the hafnium tin sulfide HfSnS3 (Pnma) was studied in r2SCAN+rVV10, where its vibrational free energy at 50 K equals 34 meV/atom, its vibrational free energy at 100 K equals 30 meV/atom, its vibrational free energy at 200 K equals 10 meV/atom, its vibrational free energy at 298 K equals -20 meV/atom, its vibrational free energy at 600 K equals -153 meV/atom and its vibrational free energy at 1000 K equals -389 meV/atom.

Within r²SCAN, the magnesium copper arsenide MgCuAs (P4/nmm) is found to have a vibrational free energy at 50 K of 28 meV/atom, a vibrational free energy at 100 K of 24 meV/atom, a vibrational free energy at 200 K of 4 meV/atom, a vibrational free energy at 298 K of -28 meV/atom, a vibrational free energy at 600 K of -168 meV/atom and a vibrational free energy at 1000 K of -413 meV/atom.

Within r2SCAN+rVV10, the calcium aluminum selenide Ca2Al2Se5 (P-3m1) is found to have a vibrational free energy at 50 K of 34 meV/atom, a vibrational free energy at 100 K of 30 meV/atom, a vibrational free energy at 200 K of 11 meV/atom, a vibrational free energy at 298 K of -18 meV/atom, a vibrational free energy at 600 K of -149 meV/atom and a vibrational free energy at 1000 K of -382 meV/atom.

Within r2SCAN+rVV10, ordered Mg0.5Zn0.5Se (Pmc2_1) is found to have a vibrational free energy at 50 K of 31 meV/atom, a vibrational free energy at 100 K of 27 meV/atom, a vibrational free energy at 200 K of 7 meV/atom, a vibrational free energy at 298 K of -24 meV/atom, a vibrational free energy at 600 K of -161 meV/atom and a vibrational free energy at 1000 K of -401 meV/atom.